Simulation summary

Q: What does r²SCAN+SOC give for p-type carriers in ζ-divanadium pentoxide (C2/m) (remark: The holes are so heavy that they may hop rather than move in bands, which the calculation assumes)?
A: The peak τ-scaled power factor σS²/τ at room temperature is 6.5 ×10¹⁰ W/(m K² s), the peak τ-scaled power factor σS²/τ at 600 K is 8.1 ×10¹⁰ W/(m K² s) and the peak τ-scaled power factor σS²/τ at 900 K is 10 ×10¹⁰ W/(m K² s).

Task: estimate the r²SCAN and HSE06 result for tetragonal AlInMnS₄ (I-4).
Answer: maximum longitudinal piezoelectric stress coefficient 0.23 C/m², max. longitudinal piezo coefficient d 4.1 pC/N, max. shear d coefficient 10.9 pC/N, hydrostatic charge coefficient d_h (absolute value) 0.0 pC/N, longitudinal g_max 58.9 mV m/N and max. thickness-mode k² 1.0 %

Q: What does r²SCAN+D3(BJ)-ATM give for the B20 GaPd(001) surface (9.8 Å film)?
A: The mean density of states in a window of roughly ±0.2 eV centred on E_F is 0.288 states/eV per atom.

Task: estimate the r²SCAN+rVV10 result for Cu2Ga2Se7Cl8 (C2/c).
Answer: in-plane effective electron mass m*_e,∥ 2.6 mₑ, electron density-of-states effective mass 8.1 mₑ, N_c at room temperature 5.8e+20 cm^-3, E_CB2 − E_CB1 0.00 eV, hole mass 4.8 mₑ and in-plane hole effective mass 4.1 mₑ

Task: estimate the LDA result for rhombohedral TiTeHI (R3m) (on the lattice of TiSeHI).
Answer: lowest optical-branch frequency at the BZ center (negative for an imaginary mode) 107.6 1/cm

Task: estimate the HSE06 result for orthorhombic AlV₅ (Cmmm) (at 15 GPa).
Answer: lowest optical-branch frequency at the BZ center (negative for an imaginary mode) 171.2 1/cm

Task: estimate the r2SCAN result for rhombohedral Pd₈MgSr₃ (R3m).
Answer: L* 79, colour parameter a* 2, yellowness (b*) 5 and CIELAB chroma C* 5

Task: estimate the r²SCAN+rVV10 result for monoclinic CaSrBa₂S₄ (P2/m) (at 600 K).
Answer: heat-carrier mean free path (median) 34 nm, thermal-conductivity-weighted median phonon group velocity 2.4 km/s and median τ of heat-carrying phonons 12 ps

Q: What does HSE06+D3(BJ) give for orthorhombic Y₄Se₃SCl₄ (Fmm2) (+1.5% shear strain between [100] and [001])?
A: The calculated E_g is 3.30 eV.

Q: What does r2SCAN give for Sr5In9 (R-3m)?
A: The unscreened Drude ħω_p is 3.28 eV, the lowest bare plasma energy over all polarisations is 1.78 eV, the lowest-energy plasmon is 10.80 eV, the plasmonic figure of merit −ε′/ε″ at 633 nm is 0.25, the total solar absorptance of an opaque surface is 37 % and the light transmittance τ_v of a 10 nm layer is 22 %.

Q: What does r2SCAN give for monoclinic Os₂La₅O₁₂ (C2/m)?
A: The mean Bader basin volume V_Bader of La is 18.9 Å³, the mean Bader basin volume V_Bader of Os is 11.2 Å³ and the mean Bader basin volume V_Bader of O is 14.3 Å³.

Task: estimate the WC result for trigonal MoCrCN (P3m1) (+2% biaxial strain in the (0001) plane, other dimensions held).
Answer: mean density of states in a window of roughly ±0.2 eV centred on E_F 0.518 states/eV per atom and average v_F 3.923 10⁵ m/s